DFT results

* SrIrAs (P213): r2SCAN meta-GGA formation energy -0.90 eV atom⁻¹
* TiPdAuIn (F-43m): r2SCAN meta-GGA L* value 73, a* value -7, b* (CIELAB color) -1, CIELAB chroma C* 7
* Li3NbO4 (Pmn21), conduction electrons: HSE06+SOC (remark: The electrons are so heavy that they may hop rather than move in bands, which the calculation assumes) peak relaxation-time-normalized power factor at 300 K 10 ×10¹⁰ W/(m K² s), peak relaxation-time-normalized power factor at 600 K 15 ×10¹⁰ W/(m K² s), peak relaxation-time-normalized power factor at 900 K 14 ×10¹⁰ W/(m K² s)
* NaSnN (P63mc): r2SCAN meta-GGA net magnetization 0.00 μ_B/atom
* Cu2RhBr6 (C2/m): r2SCAN meta-GGA mean-field critical temperature 76 K, Curie-Weiss temperature θ_CW 76 K, bandwidth of spin-wave excitations 136 meV
* ZrSnPt3Se10 (P3m1): r²SCAN+D3(BJ) lowest zone-center optical phonon frequency (negative if imaginary) 16.39 cm^-1
* perovskite YCrO3: r²SCAN+U net magnetization 0.00 μ_B/atom
* LaIrPdGa2 (P4/nmm): r2SCAN meta-GGA imaginary dielectric function ε_2 (interband only) at 0.5 eV 67, imaginary dielectric function ε_2 (interband only) at 0.75 eV 43, imaginary dielectric function ε_2 (interband only) at 1 eV 40, imaginary dielectric function ε_2 (interband only) at 1.25 eV 21, imaginary dielectric function ε_2 (interband only) at 1.5 eV 20, imaginary dielectric function ε_2 (interband only) at 2 eV 14
* ZrTi2S2Se4 (C2): r²SCAN+rVV10 lowest zone-center optical phonon frequency (negative if imaginary) 73.06 cm^-1
* InIr4Se8 (F-43m): r2SCAN meta-GGA L* value 67, a* value 0.00, b* (CIELAB color) 0.00, CIELAB chroma C* 0.00
* In3ScO6 (R-3): vdW-DF2 directional harmonic mean hole mass ⟨1/m_h*⟩⁻¹ 2.190 m₀
* Ba3GeCl2 (Immm): r²SCAN+rVV10 3p-projected electron count per Cl site in the occupied bands 5.8, Cl 3p-band center vs. E_F (occupied states) -6.01 eV
* InGa3Sb2As2 (Amm2): SevenNet-0 (machine-learned potential) lowest zone-center optical phonon frequency (negative if imaginary) 45.30 cm^-1
* rock-salt MnO (Fm-3m): r²SCAN+U upper limit of the phonon spectrum 532 cm^-1, highest LO phonon frequency at Γ 532 cm^-1, mean vibrational frequency 267 cm^-1, Debye temperature θ_D from the average phonon frequency 511 K, largest frequency gap in the phonon band structure 0 cm^-1, zero-point energy (ZPE) 49.6 meV/atom [observed: zone-centre LO phonon = 552 cm⁻¹ (infrared reflectivity oscillator fit), Debye temperature = 534 K (300 K, from elastic constants, derived from measured elastic moduli at T)]
* Sc3S4 (Cmmm): DFT-LDA average volume per atom 18.5 Å³ per atom
* InS (I4/mmm), Ni interstitial: the study of a defect (r²SCAN, against HSE06's band edges) formation energy of the defect with the Fermi level at mid-gap, under growth conditions that favour it 0.91 eV, interstitial formation energy at mid-gap (elemental reference) 0.54 eV
* Mg5Zn (Cm): r2SCAN meta-GGA Bader partial charge averaged over Zn sites -2.30 e
* Na2TlCdF8 (Pmmm): r2SCAN meta-GGA N(E_F) with SOC 0.54 per eV per atom
* ordered Mg0.2Cd0.8Te (I-4m2), hole-type charge carriers: r²SCAN+SOC Seebeck coefficient S at T = 900 K and doping concentration 1e+18 cm⁻³ 630 uV/K, Seebeck coefficient S at T = 900 K and doping concentration 1e+19 cm⁻³ 433 uV/K, Seebeck coefficient S at T = 900 K and doping concentration 1e+20 cm⁻³ 242 uV/K, Seebeck coefficient S at T = 900 K and doping concentration 1e+21 cm⁻³ 93 uV/K
* TaVO4(0 0 1) surface (C2/m), top layer 2 O, then VO, from the bulk band edges: HSE06 hybrid DFT surface ionization energy 6.11 eV
* AgCuAl2O4 (P-6m2), Er substituting for Ag: r²SCAN with HSE06 band edges (remark: further charges may be stable; 4f levels left out) double donor level (2+/+) above E_v 1.10 eV, double donor level (2+/+) below E_c 1.24 eV, donor level (+/0) above E_v 1.60 eV, donor level (+/0) below E_c 0.74 eV
* MnPdPt2 (P4/mmm): r2SCAN meta-GGA N(E_F) with SOC 0.80 per eV per atom
* ScIr2B2 (I4/mmm): r2SCAN meta-GGA Bader partial charge averaged over Sc sites 1.71 e, Bader partial charge averaged over Ir sites -0.81 e, Bader partial charge averaged over B sites -0.05 e
* CuGaGeSiAsP3 (P1): HSE06 hybrid DFT average volume per atom 19.6 Å³ per atom
* bismuthinite (Bi2S3) (Pnma), (100) surface, ending in S over Bi: r²SCAN+rVV10 isotropic surface stress f (tensile positive) 0.2 N/m
* CaInGa3 (Pmn21): r2SCAN meta-GGA main component V_zz of the EFG tensor at Ca 1.76 ×10²¹ V/m², Ca quadrupolar asymmetry parameter η_Q 0.25, Ca quadrupolar coupling constant C_Q (absolute value) 1.73 MHz, max. NQR freq. (Ca) 0.369 MHz, main component V_zz of the EFG tensor at In 6.21 ×10²¹ V/m², In quadrupolar asymmetry parameter η_Q 0.74
* Pd2IrO6 (Pnnm): r2SCAN meta-GGA DOS at E_F 0.20 per eV per atom
* GdBi3V4O16 (C222): r2SCAN meta-GGA site-projected magnetic moment of Gd 6.88 μB
* SrMgFe(PO4)2 (P-1): r²SCAN+U bulk-to-shear modulus ratio 2.14, compressional wave velocity 6.13 km/s, shear sound velocity 3.29 km/s, average elastic wave velocity v_m 3.67 km/s, Debye temperature 479 K, amorphous limit of the lattice thermal conductivity 1.4 W/m-K
* KCoVSe3 (P21/m): r2SCAN meta-GGA conduction-band effective mass 14.00 m₀
* CBr4 (Cmc21): r²SCAN+D3(BJ) directional harmonic mean hole mass ⟨1/m_h*⟩⁻¹ 1.656 m₀
* Hf3Zn (P4/mmm): HSE06 hybrid DFT bulk modulus 112 GPa